With r²SCAN+U, we obtain for rhombohedral FeO$_8$S$_2$Tl (R$\bar{3}$, #148) a bulk modulus of 31 GPa.
With r²SCAN+rVV10, we obtain for Zn3Al2Te6 (R3) a bulk modulus of 39 GPa.
Experimentally, NbS2 (phase not stated) has a bulk modulus of 57 GPa. With r²SCAN+rVV10, we obtain for 2H-NbS$_2$ a bulk modulus of 51 GPa.
Calculations on ZnCoSnF6 (P312) with r²SCAN+U yield a bulk modulus of 77 GPa.
Calculations on PbSi6CGe6 (Cm) with PET-OMAD-S (machine-learned potential) yield a bulk modulus of 77 GPa.
With DFT-PBEsol, we obtain for CaZn (Pm-3m) a bulk modulus of 37 GPa.
With DFT-PBEsol, we obtain for orthorhombic Al$_3$Co$_2$Pt (Cmmm, #65) a bulk modulus of 196 GPa.
Calculations on trigonal BaCoNa$_2$O$_8$V$_2$ (P$\bar{3}$, #147) with r²SCAN+U yield a bulk modulus of 79 GPa.